Computed values

With r2SCAN+U, we obtain for Mg30TiVO32 [P4/mmm] a magnetic moment on the titanium atom of -1.30 μ_B and a magnetic moment on the vanadium atom of 2.19 μ_B.
With r2SCAN+U+rVV10, we obtain for RbNiIrCl$_{6}$ [#149] a magnetic moment on the nickel atom of 1.68 μ_B and a magnetic moment on the chlorine atom of 0.04 μ_B.
Calculations on C28H24Cl2CuN16O8 [P-1] with r2SCAN+rVV10 yield a magnetic moment on the copper atom of 0.66 μ_B.
With r2SCAN+rVV10, we obtain for Na2TlPuI6 [R3] a magnetic moment on the plutonium atom of 4.93 μ_B.
With DFT-r2SCAN, we obtain for Na$_{3}$Np$_{3}$SnS$_{8}$ [#166] a magnetic moment on the neptunium atom of 3.53 μ_B and a magnetic moment on the tin atom of 0.04 μ_B.
Calculations on La$_{4}$CoPd [#15] with DFT-r2SCAN yield a magnetic moment on the cobalt atom of 0.04 μ_B.
With DFT-r2SCAN, we obtain for Ba$_{2}$BiRhO$_{6}$ [#225] a magnetic moment on the rhodium atom of 0.93 μ_B and a magnetic moment on the oxygen atom of 0.12 μ_B.
Calculations on Sr$_{2}$Ni$_{15}$Cu$_{2}$ [#166] with DFT-r2SCAN yield a magnetic moment on the strontium atom of -0.05 μ_B.
Calculations on AgCdMnCl$_{6}$ [#163] with r2SCAN+U yield a magnetic moment on the silver atom of -0.20 μ_B, a magnetic moment on the manganese atom of 4.19 μ_B and a magnetic moment on the chlorine atom of -0.04 μ_B.
Calculations on VPd$_{14}$Sn [#123] with DFT-r2SCAN yield a magnetic moment on the vanadium atom of 1.72 μ_B.
Calculations on CeEuAl$_{2}$O$_{6}$ [#44] with DFT-r2SCAN yield a magnetic moment on the cerium atom of -0.57 μ_B and a magnetic moment on the europium atom of 6.25 μ_B.
Calculations on Rb$_{3}$Pu$_{3}$SnTe$_{8}$ [#166] with r2SCAN+rVV10 yield a magnetic moment on the plutonium atom of 4.87 μ_B.
Calculations on KNaPuF$_{6}$ [#163] with DFT-r2SCAN yield a magnetic moment on the plutonium atom of 3.51 μ_B.
With DFT-r2SCAN, we obtain for Zr$_{5}$Fe$_{6}$Al [#71] a magnetic moment on the aluminum atom of -0.11 μ_B.
With r2SCAN+U, we obtain for AgVP2O7 [P21/c] a magnetic moment on the vanadium atom of 1.55 μ_B.
Calculations on Ba$_{2}$UPuO$_{6}$ [#87] with r2SCAN+U yield a magnetic moment on the uranium atom of 0.98 μ_B and a magnetic moment on the plutonium atom of 4.27 μ_B.
With r2SCAN+rVV10, we obtain for CsHgRuBr6 [C2] a magnetic moment on the ruthenium atom of 0.75 μ_B.
Calculations on ZnIrCl$_{6}$ [#5] with r2SCAN+rVV10 yield a magnetic moment on the iridium atom of 0.46 μ_B.
Calculations on SrVF$_{6}$ [#2] with r2SCAN+U yield a magnetic moment on the vanadium atom of 0.77 μ_B.
With r2SCAN+U, we obtain for K$_{11}$Mn$_{4}$O$_{16}$ [#121] a magnetic moment on the manganese atom of 1.40 μ_B.
Calculations on Ca$_{2}$BeMnO$_{5}$ [#36] with r2SCAN+U yield a magnetic moment on the manganese atom of 2.61 μ_B.
With DFT-r2SCAN, we obtain for Ti$_{3}$SnH$_{2}$ [#40] a magnetic moment on the tin atom of -0.03 μ_B.
With DFT-r2SCAN, we obtain for CoCr$_{4}$Te$_{8}$ [#164] a magnetic moment on the cobalt atom of 0.69 μ_B.
With DFT-r2SCAN, we obtain for Ca2PdGa [P21/m] a magnetic moment on the palladium atom of 0.06 μ_B and a magnetic moment on the gallium atom of 0.05 μ_B.
Calculations on Mn$_{2}$TaAl [#123] with DFT-r2SCAN yield a magnetic moment on the manganese atom of 3.03 μ_B, a magnetic moment on the tantalum atom of -0.77 μ_B and a magnetic moment on the aluminum atom of -0.14 μ_B.
Calculations on Sc$_{2}$Co$_{3}$Zn [#194] with DFT-r2SCAN yield a magnetic moment on the scandium atom of -0.28 μ_B and a magnetic moment on the cobalt atom of 1.65 μ_B.
With r2SCAN+rVV10, we obtain for C$_{26}$H$_{26}$Cl$_{4}$P$_{2}$W [#2] a magnetic moment on the tungsten atom of 1.04 μ_B.
With r2SCAN+U+rVV10, we obtain for Cs$_{2}$MoI$_{4}$Cl$_{2}$ [#2] a magnetic moment on the molybdenum atom of 2.12 μ_B.
Calculations on Ag$_{6}$NpCl$_{12}$ [#148] with r2SCAN+U yield a magnetic moment on the neptunium atom of 2.89 μ_B.
With r2SCAN+rVV10, we obtain for K2CePa2Se6 [C2/m] a magnetic moment on the cerium atom of 1.08 μ_B and a magnetic moment on the protactinium atom of 1.20 μ_B.
With DFT-r2SCAN, we obtain for MnNi$_{2}$Ir [#123] a magnetic moment on the manganese atom of 3.44 μ_B, a magnetic moment on the nickel atom of 0.57 μ_B and a magnetic moment on the iridium atom of 0.22 μ_B.
With r2SCAN+U, we obtain for Sr2TiNbO6 [P4/mmm] a magnetic moment on the titanium atom of 0.13 μ_B and a magnetic moment on the niobium atom of 0.04 μ_B.